1. monoclinic thorium zirconium sulfide (ThZr2S4) (P2/m): DFT-r2SCAN B0 97 GPa
2. hexagonal magnesium zinc oxide (Mg2ZnO3) (P-6m2): DFT-PBE static dielectric constant ε0 10.3
3. monoclinic Sr(OH)Br (C2/m): DFT-r2SCAN crystal density 3.69 g/cm3, energy relative to the most stable decomposition products -59 meV per atom, E_coh 4.28 eV/atom
4. AlBr3 (C2/m): DFT-HSE06 calculated direct gap Eg^dir 4.89 eV
5. orthorhombic barium cadmium oxide (BaCdO2) (Pnma): DFT-r2SCAN electron density-of-states effective mass 0.33 m0, smallest principal value of the conduction-band effective mass tensor 0.332 m0, largest principal value of the conduction-band effective mass tensor 0.348 m0, energy of the next band above the CBM at the same k-point, relative to the CBM 1.74 eV, DOS effective mass md* for holes 3.944 m0, hole effective mass in the lightest direction 0.734 m0
6. rhombohedral yttrium thallium telluride (YTlTe2) (R-3m): DFT-PBEsol lattice parameter a 4.361 Å, unit-cell edge length c 24.01 Å, crystal density 6.909 g/cm3, mean NN distance 3.144 Å; vs expt.: a = 4.47, c = 24.32 Å (α-NaFeO2 type), density 6.49 g/cm³ (α-NaFeO2 type, X-ray density)
7. LiMg (P-6m2): DFT-r2SCAN (remark: doubtful) average vF 8.675 10⁵ m/s
8. monoclinic calcium nickel silicide (Ca2NiSi2) (C2/m): DFT-PBE V/N 20.2 A^3/atom
9. rhombohedral Na2Au3Be intermetallic (R-3m): DFT-r2SCAN ΔHf -0.28 eV/atom
10. cubic TaBe2 intermetallic (Fd-3m): DFT-r2SCAN lowest zone-centre optic mode frequency (negative when imaginary) 179.0 1/cm, electron-phonon coupling parameter 0.302, mean free path le of conduction electrons at room temperature 6.050 nm
11. monoclinic Au3CuSn4 intermetallic (C2/m): PBE+D3 (remark: doubtful: it includes the strain energy of another functional's geometry) ΔHf -0.08 eV/atom
12. LaMnSi (P4/nmm), double counting: fixed, kelvin: 600: PBEsol+DMFT at 600 K with a fixed double counting, paramagnetic band gap of the paramagnetic state from DMFT 0.0 eV, largest dynamically screened local magnetic moment along a single axis in the paramagnetic phase (DMFT) 3.2 μ_B, largest single-axis instantaneous local moment from dynamical mean-field theory 3.44 μ_B